According to hybrid DFT (HSE06), Cs2Co(CO3)2 in C2/m has a computed minimum vertical gap between the valence and conduction bands of 4.57 eV.